Simulation summary

Calculations on NbMn8Ru3 (P3m1) with PBEsol+DMFT yield an electronic heat capacity coefficient γ of 44.16 mJ/(mol K²). Calculations on Ti2Pd2GaBi (I-42d) with r2SCAN meta-GGA yield an isochoric heat capacity (50 K) of 41.4 J/(mol K), an isochoric heat capacity (100 K) of 95.4 J/(mol K), an isochoric heat capacity (200 K) of 132.0 J/(mol K), an isochoric heat capacity (298 K) of 141.0 J/(mol K), an isochoric heat capacity (600 K) of 147.6 J/(mol K) and an isochoric heat capacity (1000 K) of 148.8 J/(mol K).